- Fe$_3$IBr$_7$ (P1): r²SCAN+U+rVV10 magnitude of the I spin magnetic moment with spin-orbit coupling 0.24 Bohr magnetons
- Tl2ScPaSe4 (P2/m): r²SCAN+rVV10 magnitude of the Sc spin magnetic moment with spin-orbit coupling 0.18 Bohr magnetons, magnitude of the Pa spin magnetic moment with spin-orbit coupling 1.02 Bohr magnetons, total spin moment (SOC included) 1.84 μB per formula unit